Within r²SCAN, CoPt<sub>2</sub>Ni<sub>3</sub>GeSi<sub>5</sub> (Pmm2, #25) is found to have a volume per atom of 12.7 Å³/atom. Within PBEsol+D3(BJ), SrMg<sub>2</sub>S<sub>3</sub> (P-3m1, #164) is found to have a volume per atom of 19.5 Å³/atom. Within r²SCAN, ordered Li<sub>2</sub>Se<sub>0.8</sub>S<sub>0.2</sub> (R-3m, #166) is found to have a volume per atom of 17.4 Å³/atom. Nb7Ti (I4/mmm) was studied in HSE06, where its volume per atom equals 17.8 Å³/atom. Within r2SCAN+rVV10, Cs2K3NiAs2 (P63/mmc) is found to have a volume per atom of 35.8 Å³/atom. Ta<sub>6</sub>CrGa<sub>2</sub> (P-62m, #189) was studied in r²SCAN, where its volume per atom equals 16.7 Å³/atom. Within r2SCAN+rVV10, C12H11ClN4O (P-1) is found to have a volume per atom of 9.9 Å³/atom. Within r²SCAN, Li<sub>3</sub>SmHo<sub>2</sub>S<sub>6</sub> (C2/m, #12) is found to have a volume per atom of 20.6 Å³/atom.